| formula | space group | case | method | median phonon group velocity (heat-carrying modes) [km/s] |
|---|---|---|---|---|
| silica (SiO2) | I-43m | 300 K | r2SCAN | 4.1 |